We ran PET-OMAD, harmonic, at constant volume, on a structure that the potential relaxed and DFT didn't on ZnCa<sub>2</sub>Si<sub>3</sub> in Imm2 and found that its harmonic phonon heat capacity at 298 K calculated with a machine-learned potential is 134.4 J/(mol K).
When SrCaTi2O6 in Pmc21 is calculated with a learned potential, harmonic, at constant volume, on a structure that the potential relaxed and DFT didn't, the harmonic phonon heat capacity at 298 K calculated with a machine-learned potential is 194 J/(mol K).